First-principles data

With DFT-HSE06, we obtain for ordered ZnS₀.₂₅Se₀.₂₅Te₀.₅ (P4̄2m) a theoretical smallest direct gap of 1.935 eV.
Calculations on ordered RuAs₁.₅P₀.₅ (Pm) with r2SCAN + spin-orbit coupling (remark: The undoped crystal's own electrons and holes change the coefficient by 10 μV/K or more up to 10¹⁸ per cm³ at 600 K and up to 10²⁰ at 900 K, and the second set's often at heavier doping and lower temperature too. Those values hang on the gap, and on giving electrons and holes the same relaxation time. r2SCAN usually makes a gap too narrow. HSE06 gives these bands a gap of 0.84 eV) yield a 300 K conductivity-to-relaxation-time ratio (undoped) of 0.00025 ×10¹⁸ per Ω m s, a 600 K conductivity-to-relaxation-time ratio (undoped) of 0.075 ×10¹⁸ per Ω m s and a 900 K conductivity-to-relaxation-time ratio (undoped) of 0.71 ×10¹⁸ per Ω m s.